* C8H20Cu4N2O18P4 (P-1): r2SCAN+rVV10 cell volume (Z = 1) 526.4 Å³
* Nb8Au (I4/mmm): PET-MAD-S 1.6 (machine-learned potential) unit cell volume (Z = 2) 325.7 Å³
* NaCl-type tin antimonide: PBE cell volume 235.7 Å³, number of formula units Z 4, volume per atom 29.46 Å³
* silica (C2): Vashishta (force field) unit cell volume 405.5 Å³, number of atoms in the cell 24